{"compound": "VOSe", "space_group": "Pnma", "method": "r2SCAN+rVV10", "density ρ [g/cm3]": 5.55, "ΔE vs. competing phases [meV per atom]": 165, "cohesion energy [eV atom⁻¹]": 5.12, "electronic DOS g(EF) [per eV per atom]": 0.50}
{"compound": "Mo2VSe2Te4", "space_group": "P3m1, #156", "method": "rVV10", "density ρ [g/cm3]": 6.630, "mean distance to the closest neighbouring atom [angstrom]": 2.693, "unit cell dimension a [angstrom]": 3.529, "unit-cell parameter c [angstrom]": 21.16, "mean V-site bond distance (CN = 6) [angstrom]": 2.573}
{"compound": "FeCoSi2 (iron cobalt silicide)", "space_group": "P21, #4", "method": "r²SCAN", "density ρ [g/cm3]": 6.64, "ΔE vs. competing phases [meV per atom]": -12, "cohesion energy [eV atom⁻¹]": 5.07, "electronic DOS g(EF) [per eV per atom]": 0.14}
{"compound": "Sr2Co2ScN3 (strontium cobalt scandium nitride)", "space_group": "P2/m, #10", "method": "r²SCAN", "density ρ [g/cm3]": 4.87, "ΔE vs. competing phases [meV per atom]": 95, "cohesion energy [eV atom⁻¹]": 4.83, "electronic DOS g(EF) [per eV per atom]": 0.04}